Simulation summary

At the HSE06 level, SrMgO2 (No. 129) shows a formation enthalpy of -2.7 eV atom⁻¹.

According to r²SCAN + SOC, Ca2Hf7O16 (No. 148) has a r2SCAN E_g w/ SOC of 4.90 eV.

At the r²SCAN level, Ca2YZn6 (No. 191) shows a ρλ figure of merit along the worst transport axis of 13.0 ×10⁻¹⁶ Ω m².

According to r²SCAN, RbZn2(BO3)Cl2 (No. 155) has a maximum polar LO phonon wavenumber of 1322 cm^-1.

According to r²SCAN, Li2Se2 (No. 194) has a formation enthalpy of -1.0 eV atom⁻¹.

At the r²SCAN+rVV10 shifted to the HSE06 gap level, K3TmBi2S6 (No. 12) shows a refractive index n (λ → ∞) of 2.53, an ion-clamped dielectric constant of 6.42, a real refractive index (589 nm) of 2.74, a static electronic birefringence of 0.225, a birefringence at a wavelength of 589 nm of 0.307 and a ν_d of 9.3.

According to r²SCAN, Ca2Nb2O7(100) (No. 4) (top layer a half layer of O, then Nb) has a calculated surface band gap of 3.22 eV.

At the r²SCAN+U+rVV10 shifted to the HSE06 gap level, LiTlMnCl6 (P312) shows a calculated excess of the optical onset over the energy gap of 0.23 eV, a threshold energy for direct absorption of 10 per micrometer of 2.51 eV, a direct-transition absorption coefficient α(589 nm) of 0.32 per μm and a limiting efficiency of a 0.5-micrometre-thick solar cell based on the direct absorption spectrum of 17.9 %.

According to r²SCAN+rVV10, C9H11IO3 (No. 2) has an n-type DOS effective mass of 5.6 m_0, a 300 K effective density of conduction-band states N_C of 3.3e+20 cm^-3, an energy distance from the lowest conduction band to the next of 0.02 eV, a hole effective mass of 4.1 m_0, a density of states effective mass of holes of 4.7 m_0 and a valence band effective density of states N_v at 300 K of 2.6e+20 cm^-3.

According to r²SCAN+U, MnNbO3 (No. 2) (at T = 600 K) has a phonon frequency below which 50% of the heat is carried of 70 cm^-1 and a phonon frequency below which 90% of the heat is carried of 231 cm^-1.

According to r²SCAN+U, Ba2Zn2Ga2Cr7Sn2O22 (No. 164) has a fractional change in magnetic moment per fractional change in volume of 0.16 and a bulk modulus of 146 GPa.

According to r²SCAN+rVV10, amorphous Ge9Se75S16 (remark: a learned potential made the glass) has a harmonic heat capacity at 500 K of 0.343 J g⁻¹ K⁻¹ and a harmonic heat capacity at 600 K of 0.346 J g⁻¹ K⁻¹.

According to r²SCAN+rVV10, beta-CuI (No. 164) has a Cu-projected ⟨ω_ph⟩ of 97 cm^-1 and an I-projected ⟨ω_ph⟩ of 94 cm^-1.

According to r²SCAN+U, Na2BiMoF8 (No. 10) has a calculated minimum direct band gap of 2.76 eV and a calculated E_gap with SO coupling of 2.20 eV.

At the r²SCAN level, HfZrFeIr (No. 216) shows a CIE L* of 75, a CIELAB a* of 1, a b* of -2 and a C*_ab of 2.

At the r²SCAN+rVV10 level, Os2OCl8 (C2/m) shows a shortest Os–O bond length of 1.82 Å and a shortest Os–Cl bond length of 2.24 Å.

According to r²SCAN+rVV10, PaNCl (No. 59) has a m_h* along b of 1.8 m_0, a hole mass along the a-axis of 15 m_0 and an effective hole mass along the crystallographic c axis of 48 m_0.

According to r²SCAN+SOC, Ag2In (No. 63) has a calculated band gap E_g of 0.0 eV.

At the r²SCAN level, BaPd2Pt (No. 166) shows an average QTAIM atomic volume of Ba of 22.9 Å³, an average QTAIM atomic volume of Pd of 18.9 Å³ and an average QTAIM atomic volume of Pt of 20.9 Å³.

At the HSE06 level, Cs2RbCdGaTe4 (No. 19) shows a calculated band gap E_g of 2.7 eV.

According to r²SCAN + SOC, V2Pd3 (No. 139) has a MCA constant of 0.21 MJ/m³ and a magnetic anisotropy energy (MAE) of 0.048 meV per magnetic atom.

At the r²SCAN + SOC level, SrCuSb (P63/mmc) (remark: The undoped crystal's own electrons and holes change the coefficient by 10 μV/K or more up to 10¹⁹ per cm³ at 300 K, up to 10¹⁹ at 600 K and up to 10²⁰ at 900 K, and the second set's often at heavier doping and lower temperature too. Those values hang on the overlap, and on giving electrons and holes the same relaxation time. r2SCAN can close a real gap. HSE06 gives these bands a gap of 0.23 eV) shows a n_i(300 K) of 1.5e+19 cm^-3, a n_i(600 K) of 3.7e+19 cm^-3 and a n_i(900 K) of 7.4e+19 cm^-3.

According to r²SCAN, La2Ni4AuSi3 (No. 115) has an absorption cross section per unit volume of a small sphere in water from 400 to 700 nm of 21 μm²/μm³ and an absorption cross section per unit volume of a small sphere in water from 700 to 1350 nm of 7.0 μm²/μm³.

According to r²SCAN, Fr3AmF8 (No. 139) has an energy above the convex hull of 0.0 meV/atom, a volumetric mass density of 6.39 g/cm^3 and a spin-orbit-corrected formation energy per atom of -3.116 eV atom⁻¹.